Computed values

DFT (LDA) run on Ca1 S4 Sr3 in P4/mmm, No. 123 finished: unit-cell volume (8 atoms) = 198.0 Å³, volume per atom = 24.76 Å³
DFT-r2SCAN run on Ir1 Zn15 in P6̄m2, No. 187 finished: unit-cell volume (Z = 1) = 222.6 Å³
DFT-PBE run on rock-salt NaBr in Fm-3m finished: unit-cell volume = 220.6 Å³, number of formula units Z = 4
SCAN+rVV10 run on Al2 C1 Ni4 Ru2 in P4/mmm, No. 123 finished: unit-cell volume = 102.1 Å³, number of atoms in the cell = 9, volume per atom = 11.35 Å³
DFT (LDA) run on Mg1 S1 in P6₃mc, No. 186 finished: unit-cell volume = 179.5 Å³, number of formula units Z = 4, volume per atom = 22.43 Å³
r²SCAN+rVV10 run on C₁₂H₉N₃O₂S in P1̄, No. 2 finished: unit-cell volume = 524.9 Å³, number of formula units Z = 2, volume per atom = 9.720 Å³
DFT-PBEsol run on Ba3Hg4Ge2 in C2/m finished: unit-cell volume = 533.7 Å³, number of formula units Z = 2
PET-OMAD-S (machine-learned potential) run on Mo1 Se3 in Imma, No. 74 finished: unit-cell volume (Z = 4) = 350.3 Å³
DFT-PBEsol run on Ge1 Mo2 Nb4 Si3 in Cm, No. 8 finished: unit-cell volume (40 atoms) = 611.9 Å³, volume per atom = 15.30 Å³
DFT (LDA) run on Al1 Ge1 Mn1 in I4mm, No. 107 finished: unit-cell volume (6 atoms) = 73.43 Å³
DFT-r2SCAN run on B1 N1 V3 in P3̄m1, No. 164 finished: unit-cell volume (10 atoms) = 101.1 Å³
DFT-PBEsol run on Al1 Lu1 Mg1 Y1 in F4̄3m, No. 216 finished: unit-cell volume = 372.2 Å³, number of atoms in the cell = 16
DFT-PBE run on BeNiAlN2 in R3m finished: unit-cell volume (hexagonal axes, 15 atoms) = 148.5 Å³
vdW-DF run on La1 Ni1 in Cmcm, No. 63 finished: unit-cell volume = 189.0 Å³, number of formula units Z = 4
vdW-DF2 run on Mg3Al2Si3O12 in Ia-3d finished: unit-cell volume = 1590 Å³, number of atoms in the cell = 160
MACE-MPA-0 (machine-learned potential) run on C2 Ta1 V1 in P3̄m1, No. 164 finished: unit-cell volume = 42.25 Å³, number of atoms in the cell = 4, volume per atom = 10.56 Å³